Simulation summary

| formula | space group | case | functional | lowest zone-centre optic mode frequency (negative when imaginary) [cm-1] |
|---|---|---|---|---|
| RbAgNa2SeS | Imm2 | on the lattice of RbKNa2SeS | DFT (r2SCAN) | -65.81 |
| Ba2InBiO6 | R-3 | - | DFT (r2SCAN) | 30.09 |
| NbCu5 | Cmmm | - | DFT (r2SCAN) | -41.77 |
| Mo3AlGa2Sb3 | Fmm2 | -0.8% biaxial strain in the (100) plane | PET-OMAD-S (machine-learned potential) | 104.7 |